Calculated properties

| crystal | symmetry | case | theory | Nb d character at the conduction band minimum of the free-standing monolayer [%] |
|---|---|---|---|---|
| AgCl₆Nb | C2, no. 5 | orbitals: Ag Cl Nb | r²SCAN+rVV10 | 69 |